DFT results

NbRuP (No. 62)
functional: DFT (r2SCAN)
Fermi-level density of states: 0.22 per eV per atom

PbHgSiSe4 (No. 82)
functional: r2SCAN with spin-orbit coupling
uniaxial spin fraction at the CB edge (r2SCAN): 50 %
r2SCAN VBM valley splitting: 0.000 meV

cesium silver indium chloride double perovskite
functional: DFT-PBEsol
remark: doubtful
static ε_r: 9.9

ReNi4 (No. 87)
functional: DFT (r2SCAN)
theoretical density: 12.53 g cm⁻³
cohesive energy: 5.26 eV per atom
Fermi-level density of states: 0.525 per eV per atom